formula & space group & theory & result \\
\hline
Sn4SiGe5 & Imm2 & PBE & cell volume 567.3 Å³; number of formula units Z 2 \\
orthorhombic Cd3S2Se2Zn & Pmm2, no. 25 & Stillinger-Weber (force field) & cell volume (8 atoms) 199.4 Å³; volume per atom 24.92 Å³ \\
tetragonal Cl5Cs2Ga & I4mm, no. 107 & BLYP & cell volume 641.6 Å³; number of formula units Z 2 \\
LaNi2BiSb & P4/nmm & MACE-MPA-0 (machine-learned potential) & cell volume (Z = 2) 215.8 Å³ \\
triclinic AlAsBeS4Zn3 & P1, no. 1 & r²SCAN & cell volume (Z = 1) 190.8 Å³ \\
orthorhombic tellurium tetrafluoride & P212121, no. 19 & r²SCAN & cell volume 312.0 Å³; number of formula units Z 4 \\
Ti5C4O2 & P-3m1 & r²SCAN & cell volume (11 atoms) 116.4 Å³ \\
monoclinic Mo3S4Se4W & Pm, no. 6 & rev-vdW-DF2 & cell volume 231.4 Å³; number of atoms in the cell 12 \\